Simulation summary

According to HSE, the (100) face of Mg6MnO8 (Fm-3m, no. 225) (terminated by O over Mg4O2, from the bulk band edges) has a surface electron affinity (EA) of 2.15 eV.
According to HSE12, the (010) face of AsBa2GeN (P21/m, no. 11) (8.4 Å thick layer) has a surface electron affinity (EA) of 2.12 eV.
According to mBEEF, the (010) face of ordered Cd0.2Hg0.4Zn0.4Te (R3m, no. 160) (4.5 Å thick layer) has a surface electron affinity (EA) of 3.66 eV.
According to r²SCAN+rVV10, a 2D sheet of FI2KSn (P21/m, no. 11) (2L) has a surface electron affinity (EA) of 2.72 eV.
According to HSE, the (010) face of O4TiV (P21/m, no. 11) (5.5 Å thick layer) (remark: doubtful) has a surface electron affinity (EA) of 4.35 eV.
According to HSE, the (010) surface of SrAlB3O7 (Cmme) (ending in B over O, from the bulk band edges) has a surface electron affinity (EA) of 1.96 eV.
According to r²SCAN, the (10-12) face of N3ScY2 (P-3m1, no. 164) (terminated by N3ScY2 over N3ScY2, from the bulk band edges) has a surface electron affinity (EA) of 2.99 eV.
At the HSE level, the (111) face of CeCs2I6 (Fm-3m, no. 225) (13.6 Å thick layer) shows a surface electron affinity (EA) of 4.46 eV.
At the HSE level, the (100) face of AlF5Tl2 (Cmcm, no. 63) (terminated by a half-occupied layer of Tl over F, from the bulk band edges) shows a surface electron affinity (EA) of 1.72 eV.
According to HSE, the (100) face of AlS3Y (Pnma, no. 62) (terminated by 2 S over Y, from the bulk band edges) has a surface electron affinity (EA) of 3.51 eV.
According to HSE, the (10-10) face of strontium chlorapatite (Sr5(PO4)3Cl) (terminated by a half-occupied layer of Sr over O, from the bulk band edges) has a surface electron affinity (EA) of -1.01 eV.
According to HSE, the (100) face of olivine magnesium orthogermanate (terminated by Mg over 2 O, from the bulk band edges) has a surface electron affinity (EA) of 1.27 eV.
According to HSE, the (100) surface of RbPrTe4 (P4/nbm) (ending in 2 Te over RbPr, from the bulk band edges) (remark: 4f levels left out) has a surface electron affinity (EA) of 3.53 eV.
At the HSE level, the (100) face of Ba4Ga4Se12Sn (P-421c, no. 114) (terminated by Se over Ga and BaSe, from the bulk band edges) shows a surface electron affinity (EA) of 3.24 eV.
According to HSE, the (001) face of O6RhSbSr2 (P21/c, no. 14) (terminated by 2 O over RhSb, from the bulk band edges) has a surface electron affinity (EA) of 3.92 eV.
According to HSE, the (11-1) face of ordered CuGaSe0.5S1.5 (C2, no. 5) (terminated by CuGaSeS over Cu, from the bulk band edges) has a surface electron affinity (EA) of 3.89 eV.
According to r²SCAN, the (100) face of AgS2Y (C2, no. 5) (6.6 Å thick layer) has a surface electron affinity (EA) of 3.37 eV.
At the HSE level, the (011) face of CuRhS4Sn (Imma, no. 74) (terminated by Sn over Cu, from the bulk band edges) shows a surface electron affinity (EA) of 3.34 eV.
According to r²SCAN+U, the (10-10) face of Ba3MnO9Sn2 (P-3m1, no. 164) (terminated by a half-occupied layer of O over BaSnO, 2 O and BaSnO, from the bulk band edges) has a surface electron affinity (EA) of 5.40 eV.
According to HSE, the (111) face of bismuth(III) carbonate (Bi2(CO3)3) (I213, no. 199) (terminated by 3 O over 3 O and BiC3O3, from the bulk band edges) has a surface electron affinity (EA) of 2.97 eV.
According to r²SCAN, the (110) face of ordered Mg0.25Cd0.25Zn0.5S (I-42m, no. 121) (terminated by Zn2S2 over MgCdS2, from the bulk band edges) has a surface electron affinity (EA) of 4.07 eV.
According to HSE, the (10-10) face of Ba3NiO9Sb2 (P63/mmc, no. 194) (terminated by a half-occupied layer of Ba2Ni2 over O, from the bulk band edges) has a surface electron affinity (EA) of 1.31 eV.
At the r²SCAN level, the (101) face of Ba2O5Re (Pnma, no. 62) (terminated by 2 O over Ba, from the bulk band edges) shows a surface electron affinity (EA) of 2.15 eV.
At the r²SCAN level, the (010) surface of Hf3O3N2 (Cmcm) (ending in 2 O over 2 Hf, from the bulk band edges) shows a surface electron affinity (EA) of 2.69 eV.
According to HSE, the (001) face of C2H3ClCuN (Pnma, no. 62) (terminated by CuH over N, from the bulk band edges) has a surface electron affinity (EA) of 1.61 eV.
At the r²SCAN level, the (100) face of disodium tellurite (Na2TeO3) (P21/c, no. 14) (terminated by O over Na2TeO, from the bulk band edges) shows a surface electron affinity (EA) of 1.16 eV.
At the r²SCAN level, the (110) face of trirutile zinc tantalate (terminated by 2 O over O, from the bulk band edges) shows a surface electron affinity (EA) of 4.19 eV.
According to r²SCAN, the (011) face of magnesium chromate (MgCrO4) (Cmcm, no. 63) (terminated by 4 O over Cr, from the bulk band edges) has a surface electron affinity (EA) of 5.78 eV.
At the HSE level, the (111) surface of SrBiSe2F (P4/nmm) (ending in half a plane of F over Se, from the bulk band edges) shows a surface electron affinity (EA) of 4.26 eV.
According to r²SCAN, the (100) face of Ba2NO3Ta (Cmcm, no. 63) (terminated by BaO over TaON, from the bulk band edges) has a surface electron affinity (EA) of 0.90 eV.
At the r²SCAN+U level, the (100) surface of ZnMo2O4 (Fd-3m) (ending in Mo2O4 over Zn, from the bulk band edges) shows a surface electron affinity (EA) of 2.04 eV.